DFT results

Cs$_{4}$Rb$_{2}$Np$_{2}$O$_{9}$ (space group #65) by r2SCAN meta-GGA → total magnetic moment 0.00 μB/formula unit
Ba4YRu3O12 (space group Cm) by r2SCAN meta-GGA → total magnetic moment 0.00 μB/formula unit
Co$_{3}$Ga$_{2}$ (space group #139) by r2SCAN+rVV10 (remark: the magnetic order is undecided) → net magnetic moment 2.76 μB per formula unit
MnCo$_{7}$ (space group #25) by DFT-LDA (remark: doubtful; another spin order may be lower) → magnetic moment 7.70 μB per formula unit
FeTaSe$_{4}$ (space group #65) by vdW-DF (remark: not the ground state) → net moment 1.83 μB/formula unit
Tl$_{6}$OsF$_{12}$ (space group #2) by r2SCAN meta-GGA → total magnetic moment 2.00 μB/formula unit
CaMg2Cl6 (space group P-31m) by r2SCAN+rVV10 → net magnetic moment 0.00 μB/formula unit
MgHg$_{2}$S$_{3}$ (space group #44) by r2SCAN+rVV10 → net magnetic moment 0.00 μB per formula unit
Fe$_{4}$CoNi (space group #6) by DFT (PBEsol) (remark: another spin order may be lower) → magnetic moment per formula unit 12.29 μB
Li$_{2}$SrSnSe$_{4}$ (space group #121) by r2SCAN meta-GGA → net magnetic moment 0.00 μB/formula unit
CuMnVO$_{4}$ (space group #63) by r2SCAN+U → net moment per formula unit 0.00 μB
InSbS$_{2}$ (space group #11) by r2SCAN+rVV10 → magnetic moment 0.00 μB per formula unit
BaTa$_{24}$Re$_{10}$Ge$_{4}$ (space group #123) by r2SCAN+rVV10 → magnetic moment 0.00 μB per formula unit
Rh$_{3}$Bi$_{2}$Se$_{2}$ (space group #12) by r2SCAN meta-GGA → magnetic moment per formula unit 0.00 μB
CaRe$_{4}$Al$_{8}$ (space group #139) by r2SCAN meta-GGA → net magnetic moment 0.00 μB/formula unit
Sr$_{2}$Sb (space group #139) by r2SCAN+rVV10 → net magnetic moment 0.00 μB per formula unit